DFT results

At the DFT (r2SCAN) level, MnFe2Zn6 [C2/m] (remark: metallic, and in good metals electrons carry most of the heat) shows a Pugh's ductility index (B/G) of 2.90, a longitudinal acoustic velocity of 4.57 km/s, a transverse elastic wave velocity vt of 2.22 km/s, a mean sound velocity vm of 2.50 km/s, a Debye temperature TD of 313 K and a minimum phonon thermal conductivity of 0.89 W m-1 K-1.